Computed values

Co2WSi3 (space group P-4m2), biaxially strained by -0.8% in the (001) plane; PBEsol+DMFT; highest long-lived on-site d-electron moment in the paramagnetic (PM) phase 0.000 μB; largest instantaneous d-shell magnetic moment 1.344 μB
MoCrIr6 (space group P4/mmm), uniaxial strain ε = -1.5% along [100]; PBEsol+DMFT; highest long-lived on-site d-electron moment in the paramagnetic (PM) phase 1.653 μB; largest instantaneous d-shell magnetic moment 2.543 μB; quasi-particle mass in units of the bare band mass 2.085
Hf2FeN (space group P6_3/mmc), lattice fixed to that of Hf2GaN; PBEsol+DMFT; highest long-lived on-site d-electron moment in the paramagnetic (PM) phase 1.113 μB; largest instantaneous d-shell magnetic moment 2.075 μB; quasi-particle mass in units of the bare band mass 2.575
Cu6MoO8 (space group Pm-3), uniaxial strain ε = -3.6% along [110]; PBEsol+DMFT; highest long-lived on-site d-electron moment in the paramagnetic (PM) phase 1.832 μB; largest instantaneous d-shell magnetic moment 2.195 μB
Fe3Pt4Cu (space group P4/mmm); PBEsol+DMFT; highest long-lived on-site d-electron moment in the paramagnetic (PM) phase 2.588 μB; largest instantaneous d-shell magnetic moment 2.821 μB
PdCu2 (space group Fd-3m); PBEsol+DMFT; highest long-lived on-site d-electron moment in the paramagnetic (PM) phase 0.015 μB; largest instantaneous d-shell magnetic moment 0.601 μB; quasi-particle mass in units of the bare band mass 1.015
CaTi2Ir2 (space group I4/mmm); PBEsol+DMFT; highest long-lived on-site d-electron moment in the paramagnetic (PM) phase 0.123 μB; largest instantaneous d-shell magnetic moment 1.590 μB; quasi-particle mass in units of the bare band mass 1.117
SrNiAl2 (space group Cmcm); PBEsol+DMFT; highest long-lived on-site d-electron moment in the paramagnetic (PM) phase 0.032 μB; largest instantaneous d-shell magnetic moment 0.929 μB; quasi-particle mass in units of the bare band mass 1.059
NaCuMnSe2 (space group Cm); PBEsol+DMFT; highest long-lived on-site d-electron moment in the paramagnetic (PM) phase 4.746 μB; largest instantaneous d-shell magnetic moment 4.773 μB
beta-molybdenum digermanide (space group I4/mmm), [001]–[100] shear strain: +4.5%; PBEsol+DMFT; highest long-lived on-site d-electron moment in the paramagnetic (PM) phase 0.036 μB; largest instantaneous d-shell magnetic moment 1.713 μB; quasi-particle mass in units of the bare band mass 1.071
Mn2FeAl (space group P4mm), Ni substituting for Mn (next to 4 Al and 8 Mn), 1 in 16; PBEsol+DMFT; highest long-lived on-site d-electron moment in the paramagnetic (PM) phase 3.069 μB; largest instantaneous d-shell magnetic moment 3.380 μB
Ba2CuO2F2 (space group I4/mmm); PBEsol+DMFT; highest long-lived on-site d-electron moment in the paramagnetic (PM) phase 0.779 μB; largest instantaneous d-shell magnetic moment 0.910 μB
Zr2VRe (space group R-3m); PBEsol+DMFT; highest long-lived on-site d-electron moment in the paramagnetic (PM) phase 2.610 μB; largest instantaneous d-shell magnetic moment 2.952 μB
Nb4CuIn (space group I422); PBEsol+DMFT; highest long-lived on-site d-electron moment in the paramagnetic (PM) phase 0.131 μB; largest instantaneous d-shell magnetic moment 1.777 μB; quasi-particle mass in units of the bare band mass 1.123
Ba2NiSbO6 (space group I4/mmm), Rb(Ba), 1 out of 6; PBEsol+DMFT; highest long-lived on-site d-electron moment in the paramagnetic (PM) phase 0.448 μB; largest instantaneous d-shell magnetic moment 1.328 μB
MnIr2Co (space group I-4m2); PBEsol+DMFT; highest long-lived on-site d-electron moment in the paramagnetic (PM) phase 2.191 μB; largest instantaneous d-shell magnetic moment 2.820 μB
YVO4 (space group I41/amd), C substituting for O, 1 in 24; PBEsol+DMFT; highest long-lived on-site d-electron moment in the paramagnetic (PM) phase 0.244 μB; largest instantaneous d-shell magnetic moment 1.527 μB
YNiP2 (space group I-4m2); PBEsol+DMFT; highest long-lived on-site d-electron moment in the paramagnetic (PM) phase 0.026 μB; largest instantaneous d-shell magnetic moment 0.985 μB; quasi-particle mass in units of the bare band mass 1.082
Mn2FeGa (space group P4/mmm); PBEsol+DMFT; highest long-lived on-site d-electron moment in the paramagnetic (PM) phase 2.055 μB; largest instantaneous d-shell magnetic moment 2.728 μB
Heusler FeCo2Ge (space group Fm-3m), Al substituting for Co, 1 in 16; PBEsol+DMFT; highest long-lived on-site d-electron moment in the paramagnetic (PM) phase 2.559 μB; largest instantaneous d-shell magnetic moment 2.748 μB
CdCoNiIn (space group F-43m); PBEsol+DMFT (remark: not the ground state); highest long-lived on-site d-electron moment in the paramagnetic (PM) phase 0.537 μB; largest instantaneous d-shell magnetic moment 1.438 μB; quasi-particle mass in units of the bare band mass 1.855
Ti2VPtN (space group P4/mmm); PBEsol+DMFT; highest long-lived on-site d-electron moment in the paramagnetic (PM) phase 0.705 μB; largest instantaneous d-shell magnetic moment 1.970 μB; quasi-particle mass in units of the bare band mass 1.575
RhO2 (space group R-3m); PBEsol+DMFT; highest long-lived on-site d-electron moment in the paramagnetic (PM) phase 0.244 μB; largest instantaneous d-shell magnetic moment 1.363 μB; quasi-particle mass in units of the bare band mass 1.240
Pt4Ni5 (space group I4/m); PBEsol+DMFT; highest long-lived on-site d-electron moment in the paramagnetic (PM) phase 0.643 μB; largest instantaneous d-shell magnetic moment 1.059 μB